Computed values

According to r2SCAN meta-GGA, SnGaBiO<sub>5</sub> [C2/c] has an absolute value of the nuclear quadrupole coupling constant of gallium of 12.8 MHz, a highest-frequency Ga NQR line of 6.50 MHz, an electric field gradient V<sub>zz</sub> at Sn of 11.8 ×10²¹ V/m² and a tin electric field gradient (EFG) asymmetry parameter of 0.37.

According to r2SCAN meta-GGA, Zn<sub>2</sub>Cu<sub>3</sub>La<sub>2</sub> [C2/m] has an absolute value of the nuclear quadrupole coupling constant of zinc of 16.4 MHz and a highest-frequency Zn NQR line of 4.61 MHz.

According to r2SCAN meta-GGA, Sr2ZnTiS5 [Cmc21] has an absolute value of the nuclear quadrupole coupling constant of titanium of 24.4 MHz and a highest-frequency Ti NQR line of 5.15 MHz.

According to r2SCAN+rVV10, BiCaBaH [P4/nmm] has an absolute value of the nuclear quadrupole coupling constant of calcium of 0.329 MHz, a highest-frequency Ca NQR line of 0.071 MHz, an electric field gradient V<sub>zz</sub> at Bi of 10.4 ×10²¹ V/m², a bismuth electric field gradient (EFG) asymmetry parameter of 0.00, an absolute value of the nuclear quadrupole coupling constant of bismuth of 106 MHz and a highest-frequency Bi NQR line of 17.6 MHz.

At the r2SCAN meta-GGA level, AlAu<sub>4</sub>Cu<sub>2</sub>Sb [R-3m] shows an absolute value of the nuclear quadrupole coupling constant of aluminum of 1.00 MHz, a highest-frequency Al NQR line of 0.300 MHz, an electric field gradient V<sub>zz</sub> at Sb of 18.3 ×10²¹ V/m², an antimony electric field gradient (EFG) asymmetry parameter of 0.00, an absolute value of the nuclear quadrupole coupling constant of antimony of 240 MHz and a highest-frequency Sb NQR line of 71.9 MHz.

At the r2SCAN+rVV10 level, KGaCl3 [P21/c] shows an absolute value of the nuclear quadrupole coupling constant of gallium of 39.4 MHz and a highest-frequency Ga NQR line of 19.9 MHz.

At the r2SCAN+rVV10 level, Rb<sub>2</sub>SbBrCl<sub>6</sub> [P-1] shows an absolute value of the nuclear quadrupole coupling constant of bromine of 52.8 MHz and a highest-frequency Br NQR line of 27.5 MHz.

According to r2SCAN meta-GGA, RhNiLaGe<sub>2</sub> [I-4m2] has an absolute value of the nuclear quadrupole coupling constant of nickel of 17.2 MHz, a highest-frequency Ni NQR line of 8.59 MHz, an electric field gradient V<sub>zz</sub> at Rh of -4.31 ×10²¹ V/m², a rhodium electric field gradient (EFG) asymmetry parameter of 0.00, an electric field gradient V<sub>zz</sub> at Ge of 7.99 ×10²¹ V/m² and a germanium electric field gradient (EFG) asymmetry parameter of 0.41.

According to r2SCAN meta-GGA, AlAsTe [P2<sub>1</sub>3] has an absolute value of the nuclear quadrupole coupling constant of arsenic of 217 MHz, a highest-frequency As NQR line of 109 MHz, an electric field gradient V<sub>zz</sub> at Te of 43.1 ×10²¹ V/m² and a tellurium electric field gradient (EFG) asymmetry parameter of 0.00.

At the r2SCAN meta-GGA level, NZP-type RbTi<sub>2</sub>P<sub>3</sub>O<sub>12</sub> shows an absolute value of the nuclear quadrupole coupling constant of titanium of 4.65 MHz, a highest-frequency Ti NQR line of 0.995 MHz, an electric field gradient V<sub>zz</sub> at P of -0.76 ×10²¹ V/m² and a phosphorus electric field gradient (EFG) asymmetry parameter of 0.62.

At the r2SCAN meta-GGA level, Na2CaBiH [P4/mmm] shows an absolute value of the nuclear quadrupole coupling constant of calcium of 1.90 MHz, a highest-frequency Ca NQR line of 0.408 MHz, an electric field gradient V<sub>zz</sub> at Bi of 15.5 ×10²¹ V/m², a bismuth electric field gradient (EFG) asymmetry parameter of 0.00, an absolute value of the nuclear quadrupole coupling constant of bismuth of 158 MHz and a highest-frequency Bi NQR line of 26.4 MHz.

According to r2SCAN meta-GGA, Ce3MgAlS7 [P63] has an absolute value of the nuclear quadrupole coupling constant of aluminum of 1.20 MHz and a highest-frequency Al NQR line of 0.359 MHz.

At the r2SCAN meta-GGA level, Ga<sub>2</sub>In<sub>2</sub>Pd<sub>3</sub> [Immm] shows an absolute value of the nuclear quadrupole coupling constant of gallium of 33.0 MHz and a highest-frequency Ga NQR line of 18.4 MHz.

According to r2SCAN meta-GGA, BiNi<sub>4</sub>La<sub>2</sub>As<sub>3</sub> [P-4m2] has an absolute value of the nuclear quadrupole coupling constant of bismuth of 560 MHz and a highest-frequency Bi NQR line of 93.4 MHz.

According to r2SCAN meta-GGA, RbZn<sub>2</sub>BO<sub>3</sub>Br<sub>2</sub> [R32] has an absolute value of the nuclear quadrupole coupling constant of zinc of 5.72 MHz, a highest-frequency Zn NQR line of 1.72 MHz, an electric field gradient V<sub>zz</sub> at B of 2.54 ×10²¹ V/m², a boron electric field gradient (EFG) asymmetry parameter of 0.00, an absolute value of the nuclear quadrupole coupling constant of boron of 2.50 MHz and a highest-frequency B NQR line of 1.25 MHz.

According to r2SCAN+rVV10, C<sub>14</sub>H<sub>15</sub>BrO<sub>4</sub>S [P-1] has an absolute value of the nuclear quadrupole coupling constant of bromine of 546 MHz and a highest-frequency Br NQR line of 273 MHz.